{"formula": "KHI2 (100) surface", "sg": "I4/mcm, tetragonal", "case": "thickness t = 3.9 Å", "xc": "HSE", "film thickness t from the outermost nuclear positions [angstrom]": 2.160, "minimum nearest-neighbour distance [angstrom]": 1.911}